DFT results

When tetragonal BaFe2Se4 [I4/m, tetragonal] is calculated with PBEsol+DMFT (remark: not the ground state), the electronic specific-heat coefficient γ is 25.235 mJ/(mol K²).

When Ti5O [C2/c] is calculated with PBEsol+DMFT, the electronic specific-heat coefficient γ is 11.844 mJ/(mol K²).

We ran PBEsol+DMFT on orthorhombic TaMoW6 [Cmmm, orthorhombic] and found that its electronic specific-heat coefficient γ is 9.000 mJ/(mol K²).

When monoclinic Pd8AuSb2 [C2/m, monoclinic] is calculated with r2SCAN, the E_hull is 39 meV atom⁻¹, the cohesive energy E_c is 4.06 eV per atom, the DOS at the Fermi level is 0.48 per eV per atom, the bare linear specific-heat coefficient γ_b is 12.3 mJ/(mol K²), the calculated density is 11.86 g/cm^3 and the formation enthalpy with spin-orbit coupling is -0.296 eV per atom.

When stoichiometric AuSn2 is calculated with r2SCAN, the relative formation volume is 1.76 %, the heat of formation is -49.5 kJ/mol and the reaction energy for formation from competing phases is -12.3 kJ/mol.

We ran harmonic phonons (r2SCAN+U, with PBEsol+U's Born charges) on double perovskite Pr2CoTiO6 and found that its lattice vibrational entropy at 298 K from r²SCAN+U harmonic phonons is 209 J/(mol K), its r2SCAN+U harmonic constant-volume heat capacity at 298 K is 200 J/(mol K), its minimum phonon frequency over cell-doubling q-points calculated with r2SCAN+U (negative values indicate imaginary modes) is 64 cm^-1, its ω_upper/ω_lower of the lowest-lying phonon gap (r2SCAN+U, 1 if none) is 1.1, its r2SCAN+U maximum zone-center phonon frequency without the nonanalytic correction is 697 cm^-1 and its wavenumber of the largest imaginary mode at the r²SCAN+U level (written as negative, 0 if absent) is 0 cm^-1.

When Ce2CoZrS5 [Cmc21] is calculated with r2SCAN, the E_hull is 72 meV atom⁻¹, the cohesive energy E_c is 5.59 eV per atom, the DOS at the Fermi level is 0.20 per eV per atom, the bare linear specific-heat coefficient γ_b is 4.14 mJ/(mol K²) and the calculated density is 5.29 g/cm^3.

When tetragonal PdPtSi [P4/mmm, tetragonal] ((2,2) superlattice) is calculated with PBEsol+DMFT, the electronic specific-heat coefficient γ is 2.577 mJ/(mol K²).

We ran r2SCAN on tetragonal La2Pt4ZnSi3 [P-4m2, tetragonal] and found that its E_hull is 0.0 meV atom⁻¹, its cohesive energy E_c is 5.74 eV per atom, its DOS at the Fermi level is 0.49 per eV per atom, its bare linear specific-heat coefficient γ_b is 11.5 mJ/(mol K²), its calculated density is 10.85 g/cm^3 and its formation enthalpy with spin-orbit coupling is -1.115 eV per atom.

When orthorhombic Sc2Si [Pnma, orthorhombic] is calculated with r2SCAN, quasi-harmonic to first order, at constant pressure, with the electrons' part, if any, the heat capacity at constant pressure at room temperature (r2SCAN) is 70.5 J/(mol K).

When monoclinic NiVTe4 [P2/m, monoclinic] is calculated with r2SCAN+rVV10, the E_hull is 85 meV atom⁻¹, the cohesive energy E_c is 3.62 eV per atom, the DOS at the Fermi level is 0.34 per eV per atom, the bare linear specific-heat coefficient γ_b is 4.80 mJ/(mol K²), the calculated density is 6.95 g/cm^3 and the formation enthalpy with spin-orbit coupling is -0.313 eV per atom.

When monoclinic Rh7Pt5 [C2/m, monoclinic] is calculated with r2SCAN, the E_hull is 3 meV atom⁻¹, the cohesive energy E_c is 5.56 eV per atom, the DOS at the Fermi level is 1.53 per eV per atom, the bare linear specific-heat coefficient γ_b is 43.3 mJ/(mol K²), the calculated density is 16.34 g/cm^3 and the formation enthalpy with spin-orbit coupling is -0.030 eV per atom.